Calculated properties

- Pt2BrCl (R3m): r2SCAN+rVV10 shifted to the HSE06 gap refractive index at 589 nm (E ⊥ c) 6.06, refractive index along the c axis at 589 nm 4.36
- barium calcium uranium oxide Ba2CaUO6 (P21/c): r2SCAN shifted to the HSE06 gap + spin-orbit coupling refractive index n_b at 589 nm 1.97, refractive index at 589 nm at 46° to the c axis 1.97, index of refraction at 589 nm along a principal axis tilted 10° from a 1.99
- K2PdCl4F2 (I4/mmm): r2SCAN shifted to the HSE06 gap refractive index at 589 nm (E ⊥ c) 2.10, refractive index along the c axis at 589 nm 1.74
- Zn2PAt (I-42d): r2SCAN+rVV10 shifted to the HSE06 gap refractive index at 589 nm (E ⊥ c) 3.00, refractive index along the c axis at 589 nm 2.89
- C12H12Cl4N2Pd (P-1): r2SCAN+rVV10 shifted to the HSE06 gap index of refraction at 589 nm along a principal axis tilted 22° from a 1.79, refractive index at 589 nm at 36° to the c axis 2.18, principal refractive index at 589 nm (35° from b) 2.51
- Ac2AsH2Cl (P-3m1): r2SCAN shifted to the HSE06 gap refractive index at 589 nm (E ⊥ c) 2.95, refractive index along the c axis at 589 nm 2.84
- ordered Cs1.5Li0.5PuS3 (C2/m): r2SCAN+rVV10 shifted to the HSE06 gap refractive index at 589 nm nearly normal to the ab plane 2.31, principal refractive index at 589 nm (32° from b) 2.71, index of refraction at 589 nm along a principal axis tilted 32° from a 3.00
- EuCrO4(OH) (P21/c): r2SCAN shifted to the HSE06 gap refractive index n_b at 589 nm 2.07, index of refraction at 589 nm along a principal axis tilted 10° from a 2.09, refractive index at 589 nm nearly normal to the ab plane 2.13
- NdPuZn2Sb2O2 (P4mm): r2SCAN shifted to the HSE06 gap refractive index at 589 nm (E ⊥ c) 3.86, refractive index along the c axis at 589 nm 3.78
- Sr2YBiCu2O7 (Ima2): r2SCAN shifted to the HSE06 gap a-axis refractive index at 589 nm 2.52, refractive index n_b at 589 nm 2.89, refractive index along the c axis at 589 nm 2.87
- Cs3ErY2S6 (C2/m): r2SCAN+rVV10 shifted to the HSE06 gap index of refraction at 589 nm for light polarized perpendicular to the ab-plane 2.22, a-axis refractive index at 589 nm 2.28, refractive index n_b at 589 nm 2.28
- Ba5As2OSe (Cmc21): r2SCAN+rVV10 shifted to the HSE06 gap a-axis refractive index at 589 nm 2.97, refractive index n_b at 589 nm 3.21, refractive index along the c axis at 589 nm 3.09